DFT results

With GFN1-xTB (tight binding), we obtain for NbReMo2S8 (space group #187) (remark: doubtful: it relaxed to a cell whose proportions differ from the given one's by over 8%) a volume of the unit cell of 207.8 Å³ and a number of formula units Z of 1.

Calculations on Th2Tl (space group #140) with DFT (r2SCAN) yield a volume of the unit cell of 374.9 Å³ and a number of atoms in the cell of 12.

Calculations on ordered NaSe0.5S0.5 (space group #187) with r2SCAN+rVV10 yield a volume of the unit cell of 183.8 Å³ and a number of atoms in the cell of 8.

With PET-OMAD-S (machine-learned potential), we obtain for CaSn2S3 (space group #139) a volume of the unit cell (Z = 2) of 280.7 Å³.

Calculations on Sr2Bi2O5 (space group #62) with vdW-DF-cx yield a volume of the unit cell of 669.6 Å³ and a number of atoms in the cell of 36.

Calculations on Ta3NbCoOs3 (space group R-3m) with DFT (r2SCAN) yield a volume of the unit cell (hexagonal axes, 24 atoms) of 376.3 Å³.

With DFT (PBE), we obtain for GeHfO4 (space group #186) a volume of the unit cell (12 atoms) of 308.1 Å³ and a volume per atom of 25.68 Å³.

Calculations on HfTiInC (space group #187) with DFT (r2SCAN) yield a volume of the unit cell (8 atoms) of 130.7 Å³.

With DFT (r2SCAN), we obtain for HfWN2 (space group #174) a volume of the unit cell (Z = 3) of 138.1 Å³ and a volume per atom of 11.51 Å³.

Calculations on VSF (space group #2) with r2SCAN+rVV10 yield a volume of the unit cell of 268.0 Å³ and a number of formula units Z of 6.

Calculations on TaBe2 (space group #227) with DFT (r2SCAN) yield a volume of the unit cell of 275.8 Å³, a number of atoms in the cell of 24 and a volume per atom of 11.49 Å³.

With r2SCAN+U, we obtain for FeS2O6F2 (space group #2) a volume of the unit cell (Z = 1) of 157.2 Å³.

Calculations on HfNb2C3 (space group #12) with PET-OMAD-S (machine-learned potential) yield a volume of the unit cell (Z = 4) of 273.0 Å³ and a volume per atom of 11.38 Å³.

Calculations on rubidium hydroxide (space group #11) with DFT (PBE) yield a volume of the unit cell (6 atoms) of 110.2 Å³.

Calculations on TaSbO5 (space group P4/n) with MACE-MPA-0 (machine-learned potential) yield a volume of the unit cell (14 atoms) of 196.5 Å³ and a volume per atom of 14.03 Å³.

With SCAN, we obtain for SnSiO4 (space group #216) a volume of the unit cell of 532.5 Å³ and a number of formula units Z of 4.